Calculations on a complex of Cl at the Se position and an interstitial H atom (Cl_Se–H_i) in zinc-blende ZnSe [F-43m, cubic] with r²SCAN yield a metastable transition level above valence band (+1/0) of -0.09 eV. Calculations on Sr3SSe2 [P-3m1, trigonal] (external pressure of 2 GPa) with r2SCAN+D3(BJ) yield a static dielectric constant of 9.7. With MEAM (force field), we obtain for Pt2Cu3 [R-3m, rhombohedral] (under biaxial strain of -2.4% in the (0001) plane) an energy relative to the unstrained cell of 17.10 meV/atom and a mean in-plane stress, positive in tension of -9.046 GPa. With r²SCAN, we obtain for Rh5Si3 [Pbam, orthorhombic] an absorption of a small sphere in water (400 to 700 nm) of 14 μm²/μm³ and an absorption of a small sphere in water (700 to 1350 nm) of 4.5 μm²/μm³. Calculations on K2CoCr4O14·2H2O [P-1, triclinic] with r2SCAN+U shifted to the HSE06 gap yield an onset of direct absorption at 1 per μm of 2.98 eV, a calculated onset above band gap of 0.03 eV, an onset of direct absorption at 10 per μm of 3.08 eV, a direct absorption at 589 nm of 0.00 per μm and an efficiency of an ideal solar cell 0.5 μm thick by direct absorption of 4.8 %. In experiments on Ga2O3 (C2/m), the thermal conductivity is 21 W/(m K) (β). With PBEsol, we obtain for beta-gallium oxide a lowest optical phonon at the zone centre (negative if imaginary) of 105.7 cm⁻¹, a mean lattice thermal conductivity at 300 K of 16.64 W/(m K) and a mean lattice thermal conductivity at 300 K with a single isotope of each element of 16.80 W/(m K). With r2SCAN+rVV10, we obtain for Tl4Nb2O7 [P-3m1] an electron density of states mass of 0.73 m_e, an effective density of conduction states at 300 K of 1.6e+19 per cm³, a distance to the next conduction band of 1.16 eV, a hole mass of 0.72 m_e, a hole density of states mass of 0.70 m_e and an effective density of valence states at 300 K of 1.5e+19 per cm³. Calculations on CsTl2U3Se8 [Cm, monoclinic] with r2SCAN+rVV10 yield a states at the Fermi level per eV per atom of its element (Tl 6s) of 0.002, a states at the Fermi level per eV per atom of its element (Tl 6p) of 0.005, a states at the Fermi level per eV per atom of its element (U 6d) of 0.032, a states at the Fermi level per eV per atom of its element (U 5f) of 0.42 and a states at the Fermi level per eV per atom of its element (Se 4p) of 0.015. With PET-MAD-S 1.6 (machine-learned potential), we obtain for CaMg2P2 [P-3m1, trigonal] a shear modulus (Hill average) of 45.83 GPa, a Young's modulus (Hill average) of 108.1 GPa, an elastic constant C11 of 124.8 GPa, an elastic constant C12 of 32.93 GPa, an elastic constant C13 of 25.29 GPa and an elastic constant C33 of 95.46 GPa. Calculations on Cs4YNp3S8 [R-3m, rhombohedral] with r2SCAN+rVV10 yield an other spins edge below the valence band top of 2.18 eV and an other spins edge above the conduction band bottom of 0.30 eV. With r²SCAN, we obtain for SrRu2O8 [R-3, rhombohedral] a shear modulus of 14 GPa and a Young's modulus of 34 GPa. With r2SCAN+rVV10, we obtain for C8H22I6N2 [P-1, triclinic] a nearest neighbours (H–N) of 1.03 Å, a nearest neighbours (C–H) of 1.09 Å, a nearest neighbours (H–I) of 2.60 Å and a nearest neighbours (I–I) of 2.83 Å. Calculations on Se vacancy in AgGaTeSe [Cc] (in the growth that favours it most) with r2SCAN+rVV10 with HSE06 band edges yield a formation energy with Fermi level in mid gap of 1.93 eV. With r²SCAN, we obtain for Ca2MgAu7 [P-4m2, tetragonal] a calculated band gap of 0.00 eV. With HSE06 + SOC, we obtain for an InP/Hg0.3125Cd0.6875S0.5625Se0.4375 heterostructure, coherently strained to (110)-oriented InP (remark: this method failed a lab check: barrier for electrons) an electron barrier from the first layer into the second of -0.553 eV. Calculations on Rb2NaMoF6 [Fm-3m, cubic] with r2SCAN+U yield a field gradient Vzz (Rb) of 0.00 ×10²¹ V/m², a field gradient Vzz (Na) of 0.00 ×10²¹ V/m², a field gradient Vzz (Mo) of 0.00 ×10²¹ V/m², a field gradient Vzz (F) of 6.90 ×10²¹ V/m² and a field gradient's asymmetry (F) of 0.00. With r²SCAN, we obtain for Na2BiInO4 [P2/m, monoclinic] a calculated least direct gap of 2.60 eV and a calculated band gap with spin-orbit coupling of 1.93 eV. Calculations on NdRuAsO [P4/nmm, tetragonal] with HSE06 yield a undoped conductivity over relaxation time (a, 300 K) of 230 ×10¹⁸ per Ω m s, a undoped conductivity over relaxation time (a, 600 K) of 230 ×10¹⁸ per Ω m s, a undoped conductivity over relaxation time (a, 900 K) of 220 ×10¹⁸ per Ω m s, a undoped conductivity over relaxation time (c, 300 K) of 2.1 ×10¹⁸ per Ω m s, a undoped conductivity over relaxation time (c, 600 K) of 2.2 ×10¹⁸ per Ω m s and a undoped conductivity over relaxation time (c, 900 K) of 2.4 ×10¹⁸ per Ω m s. With PBEsol+U+SOC, we obtain for hcp Li [P63/mmc] a density of states within about 0.2 eV of the Fermi level of 0.493 states/eV per atom. Calculations on MgAl2O4 (100) (Fd-3m) on top of Sb2Se3 (100) (Pnma), coincidence cell 2 with r2SCAN+rVV10 yield a shortest distance across of 2.08 Å. With r²SCAN, we obtain for Nb3S4 [P63/m, hexagonal] (calculated at 600 K) a median speed (heat carriers along the best direction) of 2.2 km/s and a median lifetime (heat carriers along the best direction) of 5.6 ps. With r2SCAN+rVV10, we obtain for CaLaAgSe3 [P21/m] an electrons per atom (filled shells, Ag 4d) of 9.8, a band centre from the valence band top (filled shells, Ag 4d) of -4.01 eV, an electrons per atom (filled shells, La 5d) of 1.9, an electrons per atom (filled shells, La 4f) of 0.2, a band centre from the valence band top (filled shells, La 4f) of -1.49 eV and an electrons per atom (filled shells, Se 4p) of 4.9. With r2SCAN+rVV10, we obtain for Ca4MgTe5 [R-3m, rhombohedral] a shear modulus of 27.1 GPa, a Young's modulus of 67.4 GPa, a Poisson ratio of 0.24, a density of 4.44 g/cm³, a hydrostatic bulk modulus of 43.3 GPa and a universal anisotropy index of 0.28. Calculations on SrScBi [I4/mmm, tetragonal] with r2SCAN+rVV10 yield a wavelength (dip in reflectance) of 730 nm and a reflectance (dip in reflectance) of 24 %. Calculations on PdAg7 [Fm-3m, cubic] with r²SCAN yield a states at the Fermi level of 0.22 per eV per atom. Calculations on NiPt2Se6 [C2/m, monoclinic] with r2SCAN + SOC (remark: The undoped crystal's own electrons and holes change the coefficient by 10 μV/K or more up to 10²⁰ per cm³ at 300 K, up to 10²⁰ at 600 K and up to 10²¹ at 900 K, and the second set's often at heavier doping and lower temperature too. Those values, of which some even have their sign reversed, hang on the overlap, and on giving electrons and holes the same relaxation time. r2SCAN can close a real gap. HSE06 gives these bands a gap of 0.11 eV) yield a undoped Seebeck coefficient (best conducting, 300 K) of -21 μV/K, a undoped Seebeck coefficient (best conducting, 600 K) of -24 μV/K, a undoped Seebeck coefficient (best conducting, 900 K) of -50 μV/K, a undoped Seebeck coefficient (second, 300 K) of -105 μV/K, a undoped Seebeck coefficient (second, 600 K) of -74 μV/K and a undoped Seebeck coefficient (second, 900 K) of -20 μV/K. With r2SCAN+rVV10, we obtain for UHBrCl [R3m, rhombohedral] an electron mass (in the ab plane) of 12 m_e and an electron mass (along c) of 46 m_e. With r²SCAN, we obtain for YRh2IrGa4 [R-3m, rhombohedral] a resistivity times mean free path along worst axis of 50.8 ×10⁻¹⁶ Ω m². Calculations on Ba2SrPd2 [P4/mbm, tetragonal] with r²SCAN yield a states at the Fermi level of 0.29 per eV per atom. With r2SCAN shifted to the HSE06 gap, we obtain for KNaGdNbO5 [P4/nmm, tetragonal] an onset of direct absorption at 1 per μm of 5.75 eV, a calculated onset above band gap of 1.02 eV, an onset of direct absorption at 10 per μm of 5.90 eV, a direct absorption at 589 nm of 0.00 per μm and an efficiency of an ideal solar cell 0.5 μm thick by direct absorption of 0.0 %. With SOGGA, we obtain for Na2CdSTe [P3m1, trigonal] a hole mass (harmonic mean over directions) of 0.357 m_e, a shear modulus (Hill average) of 14.87 GPa, a Young's modulus (Hill average) of 38.16 GPa, an elastic constant C11 of 58.10 GPa and an elastic constant C12 of 28.99 GPa. Calculations on Mg2ScUN4 [P2/m] with r²SCAN yield an electrons per atom (filled shells, N 2p) of 4.2 and a band centre from the valence band top (filled shells, N 2p) of -3.15 eV.